{"formula": "Ti4O5", "sg": "I4/m", "case": "+1% uniaxial strain along [001]", "xc": "HSE06", "DOS within ~0.2 eV of E_F [states/eV per atom]": 0.265, "strain energy E_s [meV atom⁻¹]": 1.383, "uniaxial tensile stress (negative in compression) [GPa]": 4.429}
{"formula": "CrMo2N4Nb", "sg": "#164", "xc": "optB88-vdW", "DOS within ~0.2 eV of E_F [states/eV per atom]": 0.464}
{"formula": "ε-Fe", "case": "+1% [1-100] uniaxial strain", "xc": "HSEsol", "DOS within ~0.2 eV of E_F [states/eV per atom]": 0.791, "mean Fermi speed [10⁵ m/s]": 5.314, "strain energy E_s [meV atom⁻¹]": 1.887, "uniaxial tensile stress (negative in compression) [GPa]": 6.108}
{"formula": "La4CoBiSb", "sg": "Amm2", "case": "+3% uniaxial strain along [100]", "xc": "SOGGA11", "DOS within ~0.2 eV of E_F [states/eV per atom]": 0.711}
{"formula": "Cs4Rb2PAs", "sg": "P-6m2", "xc": "TM", "DOS within ~0.2 eV of E_F [states/eV per atom]": 0.496}
{"formula": "Au2Cd3Sc2", "sg": "#166", "case": "biaxially strained by -3.6% in the (0001) plane, cell otherwise fixed", "xc": "MS-B86bl", "DOS within ~0.2 eV of E_F [states/eV per atom]": 0.373}
{"formula": "HfPd4Sc3", "sg": "#166", "case": "(11-20) surface plane, 4.6 Å thick", "xc": "r²SCAN", "remark": "doubtful", "DOS within ~0.2 eV of E_F [states/eV per atom]": 0.909}
{"formula": "Ba2Rh2Zn", "sg": "R-3m", "case": "(11-20) surface, 8.9 Å film", "xc": "GAM", "DOS within ~0.2 eV of E_F [states/eV per atom]": 0.794}
{"formula": "Mg5Ni", "sg": "#123", "xc": "TPSS", "DOS within ~0.2 eV of E_F [states/eV per atom]": 0.427}
{"formula": "Al4CoNbNi2", "sg": "#123", "xc": "WC", "DOS within ~0.2 eV of E_F [states/eV per atom]": 0.437, "spin polarization near E_F [%]": -6.59, "maximum local spin moment [μB]": 0.784}
{"formula": "Bi4Ga4HgTe", "sg": "#160", "case": "with the lattice vectors of HgGa4Sb4Te", "xc": "r²SCAN", "DOS within ~0.2 eV of E_F [states/eV per atom]": 0.036}
{"formula": "Au3Cu", "sg": "Pm-3m", "case": "+2% biaxial strain in the (110) plane, other dimensions held", "xc": "WC", "remark": "doubtful: the k-mesh, or the interpolation on it, may be too coarse", "DOS within ~0.2 eV of E_F [states/eV per atom]": 0.340, "mean Fermi speed [10⁵ m/s]": 8.388}
{"formula": "C2MoN2Nb3", "sg": "#25", "xc": "PBEsol", "DOS within ~0.2 eV of E_F [states/eV per atom]": 0.461, "G_H [GPa]": 144.5, "Young's modulus E in the Hill approximation [GPa]": 373.6, "Poisson's ratio (Voigt–Reuss–Hill average)": 0.292, "polycrystalline longitudinal sound velocity [km/s]": 7.701, "polycrystalline shear wave velocity [km/s]": 4.170}
{"formula": "CuP4Pd3Sr2", "sg": "#115", "case": "biaxially strained by -1.5% in the (001) plane", "xc": "PBEsol", "remark": "doubtful", "DOS within ~0.2 eV of E_F [states/eV per atom]": 0.321, "strain energy E_s [meV atom⁻¹]": 3.962}
{"formula": "β-AgMgSb", "sg": "#129", "xc": "SCAN+rVV10", "DOS within ~0.2 eV of E_F [states/eV per atom]": 0.115}
{"formula": "Au3GeSb", "sg": "#2", "xc": "vdW-DF2", "DOS within ~0.2 eV of E_F [states/eV per atom]": 0.339}